DFT results

r²SCAN+U gives TlMn2OF7 (space group Imm2) (remark: the magnetic order is undecided) a net spin moment of 0.7 μB/atom. PBEsol predicts that SiC: 4H-SiC with 3 C, 1 P and 1 H added, and 1 Si removed, in charge state +1, structure edd23c has an energy relative to the initial configuration of 0.51 eV. GGA-PBEsol predicts that wurtzite aluminum arsenide (-2.4% uniaxial strain along [11-20]) has an ε$_{s}$ of 11. When unstrained AlAs (F-43m) is measured, the static permittivity is 10.06 (300 K). r²SCAN with spin-orbit coupling gives PdTlSb (space group P2$_{1}$3) an average band spin splitting at the Fermi energy calculated with r2SCAN of 50 meV. linear response in r²SCAN predicts that Li$_{2}$PdSi$_{2}$ (space group I4$_{1}$/amd) has an electron-phonon coupling constant λ of 0.46. GGA-PBE gives Pb substituting for Al in GaAlAs2 (space group Pmn21) (1 in 8) a lattice constant a of 4.094 Å, a cell parameter along the b axis of 7.094 Å, a lattice constant c of 6.731 Å, an average bond length at the dopant site (4 nearest neighbors) of 2.779 Å and a change in cell volume per atom of 2.769 %. r²SCAN gives ScPd (space group Pm$\bar{3}$m) a net spin moment of 0.0 μB/atom. r²SCANh predicts that CuCo$_{2}$O$_{4}$ (copper cobaltite) (space group I4$_{1}$/amd) has a computed lowest direct bandgap of 1.87 eV and a density of 6.41 g/cc. Experimentally, CuCo2O4 (spinel, Fd-3m) has an optical gap of 1.38 eV (powder, direct transition, 32 nm crystallites, diffuse reflectance).